First-principles data

Q: What does r2SCAN meta-GGA give for HfGaN (R-3m)?
A: The unit cell volume (hexagonal axes, 18 atoms) is 280.1 Å³.